Formula  Space group  Case  Theory  Remark  Result
monoclinic Pt7In3 intermetallic  C2/m  -  r²SCAN  -  DOS(E_F) 0.51 per eV per atom
tetragonal Ba5SrAuScHf2Ti2O18  I-4m2  -  HSE06  -  calculated VBM–CBM gap 2.53 eV
rhombohedral InAl3P3Sb  R3m  neutral missing indium atom, 32-atom host supercell  r2SCAN+rVV10  doubtful  cell spin magnetic moment 1.074 μ_B
tetragonal LaZnGeO  P4/nmm  -  r²SCAN  -  mean Bader effective charge Q_B of La 1.98 e; mean Bader effective charge Q_B of Zn 0.16 e; mean Bader effective charge Q_B of Ge -0.79 e; mean Bader effective charge Q_B of O -1.35 e
tetragonal SrMgGaSn2 intermetallic  I-4m2  -  r²SCAN  -  bare Drude plasma energy 4.47 eV; smallest principal Drude plasma energy ħω_p 3.61 eV; lowest bulk plasmon energy 12.11 eV; solar absorptance at zero transmittance 44 %; T_lum (film thickness 10 nm) 20 %; width of the energy range where the principal components of Re ε differ in sign 0.00 eV
tetragonal V5RuGe2 (vanadium ruthenium germanide)  P-4m2  -  PBEsol  -  electronic DOS in a window of about ±0.2 eV centered on the Fermi energy 0.546 states/eV per atom; polycrystalline shear modulus in the Voigt-Reuss-Hill approximation 123.1 GPa; Young's modulus E in the Hill approximation 311.4 GPa; stiffness matrix element C11 394.9 GPa; stiffness matrix element C12 135.0 GPa; stiffness matrix element C13 122.0 GPa
monoclinic Si2Se3S  Cm  -  r2SCAN+rVV10  -  upper limit of the phonon spectrum 574 cm-1; highest LO phonon frequency at Γ 566 cm-1; average phonon wavenumber 238 cm-1; θ_D (from mean phonon frequency) 456 K; largest frequency gap in the phonon band structure 45 cm-1; vibrational zero-point energy 44.2 meV atom⁻¹
CuIn3As2Se2  P-4m2  (001) surface, ending in half a plane of Cu over Se  r2SCAN+rVV10  -  Cu surface-atom displacement along the outward normal, referenced to the slab center -1.16 Å
tetragonal C16H16  P-4n2  -  r2SCAN + SOC  -  SOC-corrected r2SCAN band gap 3.49 eV
LaMgPd  P-62m  -  RPBE  -  RPBE adsorption energy of C 1.96 eV; ΔE_C* − ΔE_O* (RPBE) 4.876 eV
rhombohedral Tl6WO12 (thallium tungsten oxide)  R-3  -  r²SCAN  -  net magnetic moment μ 0.00 μ_B/atom
orthorhombic NaLi2F3 (sodium lithium fluoride)  Immm  -  AM05  -  E_f -2.99 eV per atom
orthorhombic potassium yttrium pentafluoride (K2YF5)  Pnma  -  r²SCAN  -  F_vib including zero-point energy at 50 K 40 meV atom⁻¹; F_vib including zero-point energy at 100 K 37 meV atom⁻¹; F_vib including zero-point energy at 200 K 22 meV atom⁻¹; F_vib including zero-point energy at 298 K -2 meV atom⁻¹; F_vib including zero-point energy at 600 K -120 meV atom⁻¹; F_vib including zero-point energy at 1000 K -334 meV atom⁻¹
PdTe2  P-3m1  -  r²SCAN  -  high-energy cut-off of the phonon spectrum 22 meV
T′-phase lanthanum cuprate  -  -  PBEsol+DMFT  -  largest persistent d-electron local moment in the paramagnet 0.151 μ_B; maximum instantaneous local moment of a d shell 0.727 μ_B; quasi-particle mass in units of the bare band mass 1.449
orthorhombic NbRhB3 (niobium rhodium boride)  Cmcm  -  r²SCAN  -  C44 178 GPa; C55 187 GPa; C66 172 GPa
Pnma ZrGe(001) on Pnma YCuS2(101)  -  -  r2SCAN+rVV10 with HSE06 band edges  this method failed a lab check: a barrier's change between two metals on one substrate  Schottky barrier height for electrons 0.84 eV; Schottky barrier height for holes 1.81 eV
orthorhombic AgSb2O6  Imma  -  r²SCAN  the magnetic order is undecided  net magnetic moment μ 0.11 μ_B/atom
monoclinic La2Pd2Au3 intermetallic  C2/m  (001) surface, 20.1-Å-thick slab  r2SCAN+SOC  -  E_vac − E_F 4.41 eV
cubic Ni7Si (nickel silicide)  Fm-3m  -  PBEsol  -  bulk modulus 236 GPa
orthorhombic Ni12GeB5  Immm  -  r²SCAN  -  per-atom electron population of the occupied B(2p) states 2.7; DOS-weighted average of E − E_F over occupied B 2p states -5.42 eV
ZrBi on Si(111)  -  -  r2SCAN with HSE06 band edges  this method failed its lab check  Schottky barrier height for electrons 0.38 eV; Schottky barrier height for holes 0.74 eV
cubic Nb6Zn6N (niobium zinc nitride)  Fd-3m  -  r²SCAN  -  nearest-neighbour bond length d(Nb–N) 2.19 Å; smallest zinc–zinc separation d_min 2.48 Å
rhombohedral CsLaS2 (cesium lanthanum sulfide)  R-3m  -  r2SCAN+rVV10  -  net magnetic moment μ 0.00 μ_B/atom
tetragonal AgCu3Au3 intermetallic  I4mm  -  r2SCAN+SOC  -  E_f -0.01 eV per atom
hexagonal LiTaO2 (lithium tantalum oxide)  P63/mmc  at T = 600 K  r²SCAN  -  median free path ℓ of the phonons that carry heat 15 nm; median speed of heat-carrying phonons 3.6 km/s; median relaxation time τ of the heat carriers 4.4 ps
low quartz (silica)  -  -  r²SCAN  -  centre of the most intense infrared absorption band 1072 cm-1; maximum IR mode intensity 1151 km/mol; total intensity of the IR-active modes 2476 km/mol; maximum polar-mode LO frequency ω_LO 1243 cm-1
monoclinic Sr3Ti2MoO9 (strontium titanium molybdenum oxide)  C2/m  -  r2SCAN+U  -  C44 109 GPa; C55 114 GPa; C66 93.8 GPa; C15 -9.0 GPa; C25 6.1 GPa; C35 9.2 GPa
tetragonal cupric oxide (CuO)  P42/mmc  -  r²SCAN  -  C11 268 GPa; C12 57.5 GPa; C13 129 GPa; C33 409 GPa; C44 11.1 GPa; C66 4.4 GPa
tetragonal YRuIrGe2 (yttrium ruthenium iridium germanide)  I-4m2  -  r²SCAN  -  DOS(E_F) 0.33 per eV per atom
HgGa4P4Te  R3m  -3.6% biaxial strain in the (0001) plane  OFR2  -  electronic DOS in a window of about ±0.2 eV centered on the Fermi energy 0.155 states/eV per atom; E(ε) − E(0) 30.09 meV atom⁻¹; half-trace of the in-plane stress tensor (compression negative) -5.511 GPa
orthorhombic KFeZrS3 (potassium iron zirconium sulfide)  Cmcm  -  r²SCAN  -  mean Bader effective charge Q_B of K 0.84 e; mean Bader effective charge Q_B of Fe 0.80 e; mean Bader effective charge Q_B of Zr 2.03 e; mean Bader effective charge Q_B of S -1.22 e